{"compound": "lanthanum platinum antimonide LaPtSb", "space_group": "No. 156", "system": "Sb-121 Moessbauer spectrometry", "method": "r2SCAN+rVV10", "isomer shift against InSb (Sb) [mm/s]": 2.03, "quadrupole coupling (Sb) [mm/s]": 5.96, "field gradient Vzz (Sb) [×10²¹ V/m²]": -13.6, "field gradient's asymmetry (Sb)": 0.00}
{"compound": "LaRh3Sb", "space_group": "Cmcm", "system": "121Sb Mössbauer spectrum", "method": "r²SCAN", "isomer shift against InSb (Sb) [mm/s]": 2.08, "quadrupole coupling (Sb) [mm/s]": -8.32, "field gradient Vzz (Sb) [×10²¹ V/m²]": 19.0, "field gradient's asymmetry (Sb)": 0.23}
{"compound": "Li4SbS4", "space_group": "Cmcm", "system": "121Sb Mössbauer spectrum", "method": "r²SCAN", "isomer shift against InSb (Sb) [mm/s]": -2.57, "quadrupole coupling (Sb) [mm/s]": -1.63, "field gradient Vzz (Sb) [×10²¹ V/m²]": 3.72, "field gradient's asymmetry (Sb)": 0.63}
{"compound": "SbAs3", "space_group": "R-3m", "system": "121Sb Mössbauer spectrum", "method": "r2SCAN+rVV10", "isomer shift against InSb (Sb) [mm/s]": -3.19, "quadrupole coupling (Sb) [mm/s]": 1.75, "field gradient Vzz (Sb) [×10²¹ V/m²]": -3.99, "field gradient's asymmetry (Sb)": 0.00}
{"compound": "CaZnSbH", "space_group": "P3m1", "system": "121Sb Mössbauer spectrum", "method": "r²SCAN", "isomer shift against InSb (Sb) [mm/s]": 1.66, "quadrupole coupling (Sb) [mm/s]": 3.76, "field gradient Vzz (Sb) [×10²¹ V/m²]": -8.59, "field gradient's asymmetry (Sb)": 0.00}
{"compound": "CuSbF5", "space_group": "No. 15", "system": "Sb-121 Moessbauer spectrometry", "method": "r2SCAN+rVV10", "isomer shift against InSb (Sb) [mm/s]": -6.76, "quadrupole coupling (Sb) [mm/s]": 13.43, "field gradient Vzz (Sb) [×10²¹ V/m²]": -30.6, "field gradient's asymmetry (Sb)": 0.05}
{"compound": "Y8Sb3PTe4", "space_group": "R-3m", "system": "121Sb Mössbauer spectrum", "method": "r2SCAN+rVV10", "isomer shift against InSb (Sb) [mm/s]": 1.69, "quadrupole coupling (Sb) [mm/s]": 0.57, "field gradient Vzz (Sb) [×10²¹ V/m²]": -1.30, "field gradient's asymmetry (Sb)": 0.72}
{"compound": "Zr4GaC2Sb", "space_group": "No. 187", "system": "Sb-121 Moessbauer spectrometry", "method": "r²SCAN", "isomer shift against InSb (Sb) [mm/s]": 0.02, "quadrupole coupling (Sb) [mm/s]": 10.70, "field gradient Vzz (Sb) [×10²¹ V/m²]": -24.4, "field gradient's asymmetry (Sb)": 0.00}
{"compound": "double perovskite Cs2CuSbBr6", "system": "Sb-121 Moessbauer spectrometry", "method": "r2SCAN+rVV10", "isomer shift against InSb (Sb) [mm/s]": -8.91, "quadrupole coupling (Sb) [mm/s]": 0.00}
{"compound": "magnesium silver tin antimonide Mg2Ag7Sn2Sb", "space_group": "No. 65", "system": "Sb-121 Moessbauer spectrometry", "method": "r²SCAN", "isomer shift against InSb (Sb) [mm/s]": -1.52, "quadrupole coupling (Sb) [mm/s]": 2.18, "field gradient Vzz (Sb) [×10²¹ V/m²]": -4.97, "field gradient's asymmetry (Sb)": 0.34}
{"compound": "V4GeC2Sb", "space_group": "No. 187", "system": "Sb-121 Moessbauer spectrometry", "method": "r²SCAN", "isomer shift against InSb (Sb) [mm/s]": -0.09, "quadrupole coupling (Sb) [mm/s]": 11.13, "field gradient Vzz (Sb) [×10²¹ V/m²]": -25.4, "field gradient's asymmetry (Sb)": 0.00}
{"compound": "CeUSbN2", "space_group": "No. 107", "system": "Sb-121 Moessbauer spectrometry", "method": "r²SCAN", "isomer shift against InSb (Sb) [mm/s]": 0.23, "quadrupole coupling (Sb) [mm/s]": 4.32, "field gradient Vzz (Sb) [×10²¹ V/m²]": -9.86, "field gradient's asymmetry (Sb)": 0.00}